First-principles data

TiLi<sub>2</sub>I<sub>6</sub> in No. 162 by r2SCAN+D3(BJ) → unit cell volume (Z = 1) 291.6 Å³
KNaTl2Br4 in P2/m by r2SCAN → volume of the conventional unit cell (8 atoms) 274.7 Å³
Be16Ge15BiAs32 in P-4 by r2SCANh → unit-cell volume (64 atoms) 1274 Å³
AgLaSn in #194 by r2SCAN → unit cell volume (6 atoms) 163.3 Å³
CsClF$_2$ in #166 by r2SCAN → volume of the conventional unit cell (hexagonal axes, Z = 3) 354.9 Å³
HfTi$_2$O$_6$ in #150 by r2SCAN+rVV10 → unit-cell volume (27 atoms) 292.7 Å³
RbNaFeCl4 in P21 by r2SCAN+U+rVV10 → cell volume 375.9 Å³, number of formula units Z 2, volume per atom 26.85 Å³
Sr2Al3Si in Pmm2 by r2SCAN → conventional cell volume (6 atoms) 159.8 Å³
TaMoCo$_5$Rh in #123 by MACE-MPA-0 (machine-learned potential) → conventional cell volume (Z = 1) 99.58 Å³
Nb$_3$SnC in #63 by PBEsol → cell volume 317.8 Å³, number of atoms in the cell 20, volume per atom 15.89 Å³
Rb2K2OBr2 in I4/mmm by LDA → volume of the unit cell (14 atoms) 421.8 Å³
NaLiV$_2$Se$_3$S in #12 by MACE-MPA-0 (machine-learned potential) → conventional cell volume 593.6 Å³, number of formula units Z 4
Nb$_4$W$_2$Si$_3$Ge in #74 by PBEsol → cell volume V 610.7 Å³, number of formula units Z 4
NaSn$_2$As$_2$ in #166 by PBEsol → unit-cell volume (hexagonal axes, 15 atoms) 381.9 Å³
LuGa$_2$AlSe$_6$ in #146 by optB88-vdW → cell volume (hexagonal axes, Z = 3) 720.6 Å³, volume per atom 24.02 Å³
Li2CdSnS4 in Pmn21 by HSE06+D3 → volume of the conventional unit cell (Z = 2) 344.8 Å³, volume per atom 21.55 Å³
MoPt5 in P-62m by PET-OMAD-S (machine-learned potential) → unit cell volume (6 atoms) 89.50 Å³
Sc$_4$Bi$_2$PSe in #123 by HISS → unit-cell volume 186.0 Å³, number of atoms in the cell 8, volume per atom 23.25 Å³
LaBr$_3$(ClO$_2$)$_2$ in #10 by r2SCAN+rVV10 → conventional cell volume 237.9 Å³, number of formula units Z 1, volume per atom 23.79 Å³
CaMn$_2$C$_2$ in #70 by r2SCAN → unit cell volume 485.2 Å³, number of atoms in the cell 40
Si$_5$P$_3$H in #160 by r2SCAN → unit cell volume (hexagonal axes) 1115 Å³, number of formula units Z 6
TlPbI$_3$ in #63 by revTPSS → conventional cell volume 834.2 Å³, number of atoms in the cell 20, volume per atom 41.71 Å³
CuAg$_2$C$_3$N$_3$S$_3$ in #8 by r2SCAN → unit-cell volume (Z = 2) 492.6 Å³, volume per atom 20.52 Å³
Pt$_7$Si$_4$ in #187 by PW91 → cell volume V 176.5 Å³, number of formula units Z 1
BiGaAs$_2$ in #160 by r2SCAN+rVV10 → volume of the unit cell (hexagonal axes) 324.4 Å³, number of formula units Z 3
Eu2Re6S11 in R-3c by r2SCAN → cell volume (hexagonal axes, Z = 6) 2247 Å³
Ge$_3$Pb$_3$C$_2$ in #160 by PET-OMat-S (machine-learned potential) → unit-cell volume (hexagonal axes, Z = 3) 531.2 Å³
BaZnIn$_3$ in #119 by r2SCAN+D4+SOC → conventional cell volume 275.9 Å³, number of formula units Z 2
W$_2$ZrS$_6$ in #156 by PBE+D3(BJ) → volume of the conventional unit cell 166.0 Å³, number of formula units Z 1
WMo$_6$C$_7$ in #187 by r2SCAN → unit cell volume 145.5 Å³, number of atoms in the cell 14
Ti$_2$FeZn$_2$ in #139 by r2SCAN → cell volume (10 atoms) 145.1 Å³
CaZnSi$_2$N$_4$ in #82 by PBEsol → volume of the unit cell (Z = 2) 179.2 Å³